[r2SCAN] GdB2C2 (P4/mbm, no. 127): energy above hull = 0.0 meV/atom, cohesive energy = 6.84 eV/atom, states at Fermi level = 0.18 per eV per atom, unenhanced Sommerfeld coefficient = 2.05 mJ/(mol K²), density = 6.44 g/cm³
[r2SCAN] intermetallic MoRhPdPt (P4mm, no. 99): energy above hull = 50 meV/atom, cohesive energy = 5.42 eV/atom, states at Fermi level = 0.77 per eV per atom, unenhanced Sommerfeld coefficient = 7.20 mJ/(mol K²), density = 14.02 g/cm³, formation energy with spin-orbit coupling = -0.204 eV/atom
[r2SCAN] RuGa (C2/m): energy above hull = 67 meV/atom, cohesive energy = 4.83 eV/atom, states at Fermi level = 0.37 per eV per atom, unenhanced Sommerfeld coefficient = 1.72 mJ/(mol K²), density = 10.24 g/cm³
[r2SCAN] yttrium iron cobalt boride (YFeCo3B) (P6/mmm, no. 191): energy above hull = 74 meV/atom, cohesive energy = 5.11 eV/atom, states at Fermi level = 0.69 per eV per atom, unenhanced Sommerfeld coefficient = 9.72 mJ/(mol K²), density = 7.31 g/cm³
[r2SCAN] lanthanum indium boride (La3InB) (Pm-3m, no. 221): energy above hull = 196 meV/atom, cohesive energy = 4.35 eV/atom, states at Fermi level = 1.05 per eV per atom, unenhanced Sommerfeld coefficient = 12.30 mJ/(mol K²), density = 5.89 g/cm³
[r2SCAN] intermetallic Ca2PdPt3 (R-3m, no. 166): energy above hull = 0.0 meV/atom, cohesive energy = 5.17 eV/atom, states at Fermi level = 0.65 per eV per atom, unenhanced Sommerfeld coefficient = 9.12 mJ/(mol K²), density = 11.44 g/cm³, formation energy with spin-orbit coupling = -0.932 eV/atom
[r2SCAN] Zr6CO2N3 (C2/m): energy above hull = 72 meV/atom, cohesive energy = 7.21 eV/atom, states at Fermi level = 0.36 per eV per atom, unenhanced Sommerfeld coefficient = 10.2 mJ/(mol K²), density = 7.14 g/cm³
[r2SCAN] intermetallic La2Pt3Al5 (Cmc2_1, no. 36): energy above hull = 76 meV/atom, cohesive energy = 5.29 eV/atom, states at Fermi level = 0.53 per eV per atom, unenhanced Sommerfeld coefficient = 12.5 mJ/(mol K²), density = 8.55 g/cm³, formation energy with spin-orbit coupling = -1.002 eV/atom
[r2SCAN] intermetallic LaNi5Zn7 (Imm2, no. 44): energy above hull = 43 meV/atom, cohesive energy = 3.15 eV/atom, states at Fermi level = 0.40 per eV per atom, unenhanced Sommerfeld coefficient = 12.2 mJ/(mol K²), density = 8.19 g/cm³
[r2SCAN] Mn6Fe7 (R-3m): energy above hull = 35 meV/atom, cohesive energy = 3.97 eV/atom, states at Fermi level = 0.52 per eV per atom, unenhanced Sommerfeld coefficient = 15.9 mJ/(mol K²), density = 7.17 g/cm³
[r2SCAN] intermetallic Tb11Pd4In9 (Cmmm, no. 65): energy above hull = 0.0 meV/atom, states at Fermi level = 0.50 per eV per atom, unenhanced Sommerfeld coefficient = 28.3 mJ/(mol K²), density = 9.03 g/cm³, net moment without 4f moments = 0.35 μB per formula unit
[r2SCAN] copper palladium telluride (CuPdTe2) (C2/m, no. 12): energy above hull = 59 meV/atom, cohesive energy = 3.32 eV/atom, states at Fermi level = 0.45 per eV per atom, unenhanced Sommerfeld coefficient = 4.20 mJ/(mol K²), density = 7.78 g/cm³, formation energy with spin-orbit coupling = -0.185 eV/atom
[r2SCAN+rVV10] cesium nickel protactinium sulfide (CsNiPaS3) (P2_1/m, no. 11): energy above hull = 42 meV/atom, cohesive energy = 5.13 eV/atom, states at Fermi level = 0.37 per eV per atom, unenhanced Sommerfeld coefficient = 5.22 mJ/(mol K²), density = 5.47 g/cm³, formation energy with spin-orbit coupling = -1.505 eV/atom
[r2SCAN] intermetallic Sr2Au4Zn3Al (P-4m2, no. 115): energy above hull = 12 meV/atom, cohesive energy = 3.11 eV/atom, states at Fermi level = 0.40 per eV per atom, unenhanced Sommerfeld coefficient = 9.4 mJ/(mol K²), density = 9.26 g/cm³, formation energy with spin-orbit coupling = -0.597 eV/atom
[r2SCAN] NbPd9Sb2 (P4/mmm): energy above hull = 58 meV/atom, cohesive energy = 4.41 eV/atom, states at Fermi level = 0.68 per eV per atom, unenhanced Sommerfeld coefficient = 19.2 mJ/(mol K²), density = 11.19 g/cm³, formation energy with spin-orbit coupling = -0.371 eV/atom
[r2SCAN] intermetallic Au4InSnBi2 (Imma, no. 74): energy above hull = 55 meV/atom, cohesive energy = 3.05 eV/atom, states at Fermi level = 0.42 per eV per atom, unenhanced Sommerfeld coefficient = 7.92 mJ/(mol K²), density = 12.37 g/cm³, formation energy with spin-orbit coupling = -0.034 eV/atom
[r2SCAN] intermetallic TaMn2Al5 (I4/mmm, no. 139): energy above hull = 38 meV/atom, cohesive energy = 4.36 eV/atom, states at Fermi level = 0.51 per eV per atom, unenhanced Sommerfeld coefficient = 9.60 mJ/(mol K²), density = 6.09 g/cm³, formation energy with spin-orbit coupling = -0.307 eV/atom
[r2SCAN] Ni4Ge3As9 (Cm, no. 8): energy above hull = 53 meV/atom, cohesive energy = 3.67 eV/atom, states at Fermi level = 0.26 per eV per atom, unenhanced Sommerfeld coefficient = 9.8 mJ/(mol K²), density = 6.57 g/cm³
[r2SCAN] intermetallic Ag2Ga6Al (P-6m2, no. 187): energy above hull = 130 meV/atom, cohesive energy = 2.82 eV/atom, states at Fermi level = 0.36 per eV per atom, unenhanced Sommerfeld coefficient = 7.56 mJ/(mol K²), density = 7.01 g/cm³
[r2SCAN] yttrium iron rhodium germanide (YFeRhGe2) (I-4m2, no. 119): energy above hull = 48 meV/atom, cohesive energy = 5.07 eV/atom, states at Fermi level = 0.36 per eV per atom, unenhanced Sommerfeld coefficient = 4.20 mJ/(mol K²), density = 7.58 g/cm³
[r2SCAN] intermetallic Sc2HfCo2 (Cmmm, no. 65): energy above hull = 68 meV/atom, cohesive energy = 5.02 eV/atom, states at Fermi level = 0.50 per eV per atom, unenhanced Sommerfeld coefficient = 5.90 mJ/(mol K²), density = 7.00 g/cm³, formation energy with spin-orbit coupling = -0.245 eV/atom
[r2SCAN] CuSb2S4 (Fd-3m, no. 227): energy above hull = 78 meV/atom, cohesive energy = 3.20 eV/atom, states at Fermi level = 0.31 per eV per atom, unenhanced Sommerfeld coefficient = 5.11 mJ/(mol K²), density = 4.64 g/cm³, formation energy with spin-orbit coupling = -0.220 eV/atom
[r2SCAN] intermetallic Hf2FeZn (P4/mmm, no. 123): energy above hull = 27 meV/atom, cohesive energy = 4.92 eV/atom, states at Fermi level = 0.57 per eV per atom, unenhanced Sommerfeld coefficient = 5.36 mJ/(mol K²), density = 11.76 g/cm³, formation energy with spin-orbit coupling = -0.212 eV/atom
[r2SCAN+rVV10] barium silver tin telluride (BaAgSnTe3) (P2_1/m, no. 11): energy above hull = 56 meV/atom, cohesive energy = 3.52 eV/atom, states at Fermi level = 0.41 per eV per atom, unenhanced Sommerfeld coefficient = 5.82 mJ/(mol K²), density = 6.31 g/cm³, formation energy with spin-orbit coupling = -0.785 eV/atom